Calculated properties

amorphous Zr58Hf42 oxynitride with 27% N by r2SCAN+rVV10 (remark: a learned potential made the glass) -> mass density 7.312 g/cm^3, Young's modulus 153 GPa, average cation coordination number 6.17, mean bond length ⟨d⟩ 2.142 angstrom, energy of formation ΔEf -3.10 eV per atom
Ba2Sb (Cmcm), 121Sb Mössbauer spectrum by r2SCAN+rVV10 -> Sb isomer shift δ (vs. InSb) 0.95 mm/s